Calculated properties

crystal, space group, theory, result
cubic TiNbVMo, F-43m, r2SCAN meta-GGA, cell volume 259.5 Å³; number of atoms in the cell 16
cubic Ca3MnO4, Pm-3m, MACE-MPA-0 (machine-learned potential), volume of the conventional unit cell 108.0 Å³; number of atoms in the cell 8
orthorhombic BaCaIn2N2, Imma, HSE06 hybrid DFT, unit-cell volume (24 atoms) 511.4 Å³; volume per atom 21.31 Å³
half-Heusler TaRuSb, -, GGA-PBEsol, unit cell volume (12 atoms) 229.6 Å³